Within PBE0, NaCl-type CsF is found to have a cell volume (Z = 4) of 223.2 Å³.
K2CdSe2O6 in R-3m was studied in GGA-PBEsol, where its volume of the unit cell (hexagonal axes) equals 535.4 Å³ and its number of formula units Z equals 3.
tetragonal Mn<sub>2</sub>SSe in P4mm, tetragonal was studied in DFT-LDA, where its unit cell volume equals 66.09 Å³ and its number of atoms in the cell equals 4.
Within rev-vdW-DF2, trigonal MoTeSe in P3m1, trigonal is found to have a unit cell volume (Z = 1) of 68.42 Å³ and a volume per atom of 22.81 Å³.
Within PET-MAD-S 1.6 (machine-learned potential), rhombohedral Mg<sub>3</sub>Pb<sub>4</sub>S<sub>7</sub> (magnesium lead sulfide) in R-3m, rhombohedral is found to have a volume of the conventional unit cell (hexagonal axes) of 951.8 Å³, a number of formula units Z of 3 and a volume per atom of 22.66 Å³.
Within DFT-LDA, Si2CGe in I-42d is found to have a volume of the unit cell of 233.5 Å³, a number of atoms in the cell of 16 and a volume per atom of 14.59 Å³.
Ba2SiGe3 in Imm2 was studied in GGA-PBEsol, where its conventional cell volume (12 atoms) equals 322.1 Å³.
ZrTaC in C2/m was studied in PET-OMAD-S (machine-learned potential), where its conventional cell volume equals 182.1 Å³ and its number of formula units Z equals 4.
cubic intermetallic HfPdZn<sub>2</sub> in F-43m, cubic was studied in DFT-LDA, where its unit cell volume (Z = 4) equals 240.4 Å³.
Within rVV10, PbSiAs2 in R3m is found to have a volume of the conventional unit cell (hexagonal axes) of 358.6 Å³, a number of formula units Z of 3 and a volume per atom of 29.89 Å³.
Within PBE+D3, tetragonal Mg<sub>2</sub>CdP<sub>2</sub> (magnesium cadmium phosphide) in P-4m2, tetragonal is found to have a unit cell volume (Z = 1) of 99.96 Å³ and a volume per atom of 19.99 Å³.
Within r2SCAN+rVV10, monoclinic C<sub>14</sub>H<sub>12</sub>CdN<sub>4</sub>O<sub>5</sub>S<sub>2</sub> in C2/c, monoclinic is found to have a unit cell volume of 1712 Å³ and a number of formula units Z of 4.